Simulation summary

| Crystal | Space group | Theory | Unit cell volume [Å³] | Number of atoms in the cell |
|---|---|---|---|---|
| PbBiTe | P-3m1 | r2SCAN+rVV10 | 217.6 | 6 |
| Fe2AgSe2 | I4/mmm | PBEsol | 165.8 | 10 |
| HfRuRhIn | F-43m | HSE06 | 262.9 | 16 |
| half-Heusler TiNiSi | - | rSCAN | 169.9 | 12 |